Crystal; Symmetry; Case; Method; Remark; Result
HgSc2Se2Te2; C2; +3% biaxial strain in the (001) plane; DFT (r2SCAN); -; "maximum first-shell bond length around tellurium 2.830 angstrom; ε_zz (z normal to the (001) plane) -2.292 %"
PbSn2ZnTe4; Pmm2; P = 1.5 GPa; DFT (r2SCAN); doubtful: two programs disagree under PBEsol; maximum first-shell bond length around tellurium 3.286 angstrom
Hf2PtSe3Te3; Cm; uniaxial strain ∥ [010]: -2%; r2SCAN+D3(BJ); -; "maximum first-shell bond length around tellurium 2.937 angstrom; ⟨ε_⊥⟩ 0.578 %"
Ge2STe; Cm; +0.5% (001) biaxial strain; DFT (PBEsol); -; "maximum first-shell bond length around tellurium 3.136 angstrom; ε_zz (z normal to the (001) plane) -0.397 %"
BiSbTe3; P2/m; at 0.5 GPa; r2SCAN+D3(BJ); -; "maximum first-shell bond length around tellurium 3.217 angstrom; relative volume change -1.638 %"
PbHgTe2; C2/m; -1.6% (010) biaxial strain; DFT (r2SCAN); -; "maximum first-shell bond length around tellurium 3.363 angstrom; ε_zz (z normal to the (010) plane) 2.555 %"